Sc2Ir6B [#225] / TM / volume of the unit cell (Z = 4): 510.5 Å³
Na4W11Si18 [#129] / r2SCAN+rVV10 / volume of the unit cell (66 atoms): 1065 Å³ / volume per atom: 16.14 Å³
W4B3 [#12] / r2SCAN / volume of the unit cell: 161.0 Å³ / number of atoms in the cell: 14 / volume per atom: 11.50 Å³
CsInBiH [#156] / AM05 / volume of the unit cell (Z = 1): 134.5 Å³
TiFeCoSi [Fm-3m] / r2SCAN / volume of the unit cell (128 atoms): 1478 Å³ / volume per atom: 11.55 Å³
BaIn2As2 [#10] / r2SCAN+rVV10 / volume of the unit cell: 590.8 Å³ / number of formula units Z: 4
FePb2 [#140] / LDA / volume of the unit cell: 243.4 Å³ / number of formula units Z: 4
CsTi2As2O [Pmmn] / r2SCAN / volume of the unit cell (12 atoms): 335.3 Å³
InSbTe4 [C2/m] / vdW-DF-cx / volume of the unit cell: 364.8 Å³ / number of formula units Z: 2 / volume per atom: 30.40 Å³
Hg4P2Se3 [#17] / r2SCAN / volume of the unit cell: 483.1 Å³ / number of formula units Z: 2
Sc2TiC3 [P-3m1] / PBEsol / volume of the unit cell (6 atoms): 69.07 Å³ / volume per atom: 11.51 Å³
Ag2HgSiSTe3 [#8] / PET-OMat-S (machine-learned potential) / volume of the unit cell (16 atoms): 486.9 Å³ / volume per atom: 30.43 Å³
CaNi2Si [#59] / PBE / volume of the unit cell (Z = 2): 137.6 Å³ / volume per atom: 17.20 Å³
anti-PbCl2-type caesium selenide / PBE+D3(BJ) / volume of the unit cell: 521.0 Å³ / number of atoms in the cell: 12
Nb4AlC2As [P-6m2] / SevenNet-0 (machine-learned potential) / volume of the unit cell: 119.1 Å³ / number of formula units Z: 1
Fe5SiB2 [#140] / r2SCAN / volume of the unit cell (Z = 4): 315.8 Å³ / volume per atom: 9.870 Å³